DFT results

Within DFT (PBEsol), Sr2AlIn3 (Cm) (remark: without LO-TO splitting) is found to have a highest phonon wavenumber at q = 0 (without LO–TO splitting) of 237 1/cm. Mg4ZnSn (P4/mmm) was studied in PET-OMAD-S (machine-learned potential) (remark: without LO-TO splitting), where its highest phonon wavenumber at q = 0 (without LO–TO splitting) equals 240 1/cm. ZrTa2C (Cmmm) (+2% biaxial strain in the (001) plane) was studied in PET-OMat-S (machine-learned potential) (remark: without LO-TO splitting), where its highest phonon wavenumber at q = 0 (without LO–TO splitting) equals 684 1/cm. Within MACE-MPA-0 (machine-learned potential), Cu2CdSiS2Se2 (Fmm2) (remark: without LO-TO splitting) is found to have a highest phonon wavenumber at q = 0 (without LO–TO splitting) of 425 1/cm. GaF (Imma) was studied in DFT-LDA (remark: without LO-TO splitting), where its highest phonon wavenumber at q = 0 (without LO–TO splitting) equals 367 1/cm. Within PET-OMat-S (machine-learned potential), Na2V2Br5Cl (Amm2) (remark: not the ground state; without LO-TO splitting) is found to have a highest phonon wavenumber at q = 0 (without LO–TO splitting) of 285 1/cm. TiTa4Mo (C2/m) (-1.5% strain applied along the [100] axis) was studied in EAM (force field) (remark: without LO-TO splitting), where its highest phonon wavenumber at q = 0 (without LO–TO splitting) equals 242 1/cm. Within HSE06 hybrid DFT, Ba2NaIn (Fm-3m) (remark: without LO-TO splitting) is found to have a highest phonon wavenumber at q = 0 (without LO–TO splitting) of 122 1/cm. Nb3Au2 (I4/mmm) (+2.4% biaxial strain in (001), no Poisson relaxation) was studied in r2SCAN meta-GGA (remark: without LO-TO splitting), where its highest phonon wavenumber at q = 0 (without LO–TO splitting) equals 233 1/cm. Co6Zn3Si2Ge (Cmmm) (under biaxial strain of -1% in the (001) plane) was studied in SevenNet-0 (machine-learned potential) (remark: without LO-TO splitting), where its highest phonon wavenumber at q = 0 (without LO–TO splitting) equals 364 1/cm. Within DFT (PBEsol), Sr2MnO4 (I4/mmm) (+2.4% biaxial strain in the (100) plane, other dimensions held) (remark: not the ground state; without LO-TO splitting) is found to have a highest phonon wavenumber at q = 0 (without LO–TO splitting) of 502 1/cm. Within MACE-MPA-0 (machine-learned potential), Ti5C4O (R-3m) (remark: without LO-TO splitting) is found to have a highest phonon wavenumber at q = 0 (without LO–TO splitting) of 686 1/cm. Within HSE06+D3(BJ), HfZrPtS6 (P3m1) (+2.25% biaxial strain in (0001), no Poisson relaxation) (remark: without LO-TO splitting) is found to have a highest phonon wavenumber at q = 0 (without LO–TO splitting) of 359 1/cm. Within r2SCAN meta-GGA, LaBi5O9 (Cm) (remark: has imaginary modes; without LO-TO splitting) is found to have a highest phonon wavenumber at q = 0 (without LO–TO splitting) of 620 1/cm. NiAgIn4 (P4/mmm) (at 1.5 GPa) was studied in DFT (PBEsol) (remark: without LO-TO splitting), where its highest phonon wavenumber at q = 0 (without LO–TO splitting) equals 198 1/cm. Within r2SCAN+rVV10, Ag2MgP2S6 (C2/c) (remark: without LO-TO splitting) is found to have a highest phonon wavenumber at q = 0 (without LO–TO splitting) of 560 1/cm.